DFT results

NbMo<sub>2</sub>Al (Ama2) by r²SCAN+rVV10 -> maximum niobium-93 nuclear quadrupole resonance (NQR) line frequency 14.87 MHz